DFT results

r2SCAN+D4 run on Al₄CdP₄Te [R3m] finished: energy of formation = -0.60 eV/atom
DFT (r2SCAN) run on Cu2HgGeSe2S2 [C2] finished: energy of formation = -0.34 eV/atom
r2SCAN+rVV10 run on HgTe₄ [P3₁21] finished: energy of formation = -0.06 eV/atom
MS-B86bl run on PdErAs [F-43m] finished: energy of formation = -1.13 eV/atom
r2SCAN+rVV10 run on C₁₄H₈Br₂F₂O₂ [P2₁/c] finished: energy of formation = -0.19 eV/atom
vdW-DF2 run on Bi₂OSe₂ [Cmc2₁] finished: energy of formation = -0.68 eV/atom
r2SCAN+rVV10 run on ScCsP₂Se₆ [P2₁3] finished: energy of formation = -0.81 eV/atom
r2SCAN+D3(BJ) run on InAs₇O₁₂ [P1] finished: energy of formation = -1.28 eV/atom
DFT (PBEsol) run on Hf2W3Mn [R-3m] finished: energy of formation = -0.16 eV/atom
DFT (PBEsol) run on MoRhCo2 [P3m1] finished: energy of formation = 0.09 eV/atom
DFT (r2SCAN) run on CoVGe [P6₃mc] finished: energy of formation = -0.26 eV/atom
DFT (r2SCAN) run on FeSbTe [P21/c] finished: energy of formation = -0.01 eV/atom
DFT (r2SCAN) run on ZnRu₂V [Fm-3m] finished: energy of formation = -0.29 eV/atom
DFT (r2SCAN) run on Cr₁₆SiC₄ [C2/m] finished: energy of formation = 0.07 eV/atom
DFT (PBEsol) run on cubic MoBaO₃ finished: energy of formation = -2.52 eV/atom; vs experimental value: formation enthalpy = -1234 kJ/mol, or -2.558 eV/atom
DFT-LDA run on TaSrNO₂ [Pmc2₁] (remark: doubtful: it includes the strain energy of another functional's geometry) finished: energy of formation = -2.81 eV/atom
DFT (r2SCAN) run on Mg4HfN4 [C2/c] finished: energy of formation = -1.13 eV/atom
r2SCAN+rVV10 run on NbNaRb₂Te₄ [I-42m] finished: energy of formation = -0.90 eV/atom
MS2 run on cubic ZrCaO₃ finished: energy of formation = -3.22 eV/atom; vs experimental value: ZrCaO3 (perovskite, Pnma): formation enthalpy = -1766.9 kJ/mol (298.15 K)
DFT (r2SCAN) run on Rb₂W₃O₁₂Te [P31c] finished: energy of formation = -2.17 eV/atom
MS2 run on SrBaLi₂P₂ [Imm2] (remark: doubtful: it includes the strain energy of another functional's geometry) finished: energy of formation = -1.05 eV/atom
DFT (r2SCAN) run on PdBe₂Se₂S [P-4m2] finished: energy of formation = -0.81 eV/atom
DFT (r2SCAN) run on Pd₉Fe₂Hf [P4/mmm] finished: energy of formation = -0.39 eV/atom
vdW-DF-cx run on Y2SbTe [R3m] finished: energy of formation = -1.29 eV/atom